Formula  Symmetry  System  Functional  Remark  Result
triclinic C$_{12}$H$_{11}$BrO$_4$  P$\bar{1}$, triclinic  -  r2SCAN+rVV10  -  elastic stiffness constant C$_{44}$ 6.9 GPa; elastic stiffness constant C$_{55}$ 7.6 GPa; elastic stiffness constant C$_{66}$ 11.8 GPa; elastic stiffness constant C$_{14}$ -3.4 GPa; elastic stiffness constant C$_{15}$ 6.9 GPa; elastic stiffness constant C$_{16}$ -7.5 GPa
hexagonal Sc$_2$Co$_3$Al  P6$_3$/mmc, hexagonal  -  r2SCAN  -  atomic volume 14.6 Å³ per atom
hexagonal Ru$_6$ZnP$_4$  P$\bar{6}$m2, hexagonal  -  r2SCAN  -  intraband plasma frequency 2.93 eV; r.m.s. Fermi speed 3.20 ×10⁵ m/s; product of resistivity and mean free path 18.8 ×10⁻¹⁶ Ω m²; minimum unscreened plasma frequency 2.34 eV; ω$_p$,max 3.85 eV; resistivity × MFP along the best axis 11.0 ×10⁻¹⁶ Ω m²
GaAlSSe2  Cc  -4.5% biaxial strain in the (001) plane, other dimensions held  r2SCAN  -  frequency of the lowest Γ-point optical mode (negative values denote imaginary frequencies) 65.29 cm⁻¹
orthorhombic La$_2$Ni$_3$Zn  Fmmm, orthorhombic  -  r2SCAN  -  formation energy per atom -0.28 eV per atom
monoclinic Sr$_2$TaN$_3$  C2/c, monoclinic  vanadium substitutional on Ta, Δμ at the growth limit of lowest defect ΔH$_f$  r2SCAN with HSE06 band edges  further charges may be stable  E$_f$(q = +4, E$_F$ = E$_{VBM}$) 0.00 eV; E$_f$(q = +3, E$_F$ = E$_{VBM}$) 0.03 eV; E$_f$(q = +1, E$_F$ = E$_{VBM}$) 0.05 eV; E$_f$(q = 0, E$_F$ = E$_{VBM}$) 0.24 eV; E$_f$(q = -1, E$_F$ = E$_{VBM}$) 3.28 eV
orthorhombic Gd$_3$MoO$_7$  P2$_1$2$_1$2$_1$, orthorhombic  -  r2SCAN+U  -  calculated minimum direct band gap 1.81 eV
rhombohedral Ti$_2$GaC  R$\bar{3}$m, rhombohedral  -  PBEsol  -  frequency of the lowest Γ-point optical mode (negative values denote imaginary frequencies) 132.1 cm⁻¹; basal-plane resistivity due to electron-phonon scattering at room temperature 11.45 μΩ-cm; 300 K lattice-scattering resistivity along c 38.78 μΩ-cm; e-ph coupling constant 0.217; average distance an electron travels between collisions at room temperature 10.99 nm
Ag6AuF12  P-1  -  r2SCAN  -  shear modulus 9.2 GPa; Young's modulus 25.8 GPa; negative ratio of transverse to axial strain 0.41; mass density 6.15 g/cm3; B 43.8 GPa; universal anisotropy 2.7
tetragonal SrGaAlS$_4$  P4/nbm, tetragonal  vacancy on the Ga sublattice, Δμ at the growth limit of lowest defect ΔH$_f$  r2SCAN with HSE06 band edges  further charges may be stable  ΔH$_f$ (E$_F$ = E$_{VBM}$ + E$_g$/2) 2.67 eV
monoclinic SbP$_5$  Cm, monoclinic  -  r2SCAN+rVV10  -  linear pressure coefficient of E$_g$ -565 meV/GPa; calculated band gap volume deformation potential 7.29 eV; calculated direct band gap deformation potential ∂E$_g$,dir/∂ln V 6.84 eV; B 12.9 GPa
tetragonal TiPtNiZn  I$\bar{4}$m2, tetragonal  (100) surface plane, film thickness 7.6 Å  HSE06  -  workfunction 4.39 eV
triclinic ordered Hf$_{0.875}$Zr$_{0.125}$O$_2$  P$\bar{1}$, triclinic  F substitutional on O, lattice site 2i, frac. coords [0.24, 0.95, 0.36]  r2SCAN with HSE06 band edges  further charges may be stable  number of unpaired electrons (q = +1) 0.00; number of unpaired electrons (q = 0) 1
monoclinic Tb$_3$ONSe$_2$  C2/m, monoclinic  Er substitutional on Tb, 4i site at (0.39, 0, 0.06), under the growth conditions most favorable for the defect  r2SCAN with HSE06 band edges  -  E$_f$(q = +1, E$_F$ = E$_{VBM}$) 0.11 eV; E$_f$(q = 0, E$_F$ = E$_{VBM}$) 0.12 eV
P213 RuGe(100) on Fm-3m ScN(100)  -  -  r2SCAN+rVV10  -  work of separation (WoS) 1.57 J/m^2; minimum interfacial distance 1.99 Å; interfacial dipole 1.28 eV
tetragonal BaSbSe$_2$F  P4/nmm, tetragonal  -  r2SCAN+rVV10  -  mass density 5.60 g/cm3